First-principles data

HLE17 gives orthorhombic Ca4MgTe5 in Immm (+2% isotropic strain within the (001) plane) a calculated lowest direct bandgap of 2.392 eV. r2SCAN predicts that hexagonal Y3Mg3PdCu2 in P-62m has an absorption cross section per unit volume of a small sphere in water from 400 to 700 nm of 27 μm²/μm³ and an absorption cross section per unit volume of a small sphere in water from 700 to 1350 nm of 6.2 μm²/μm³.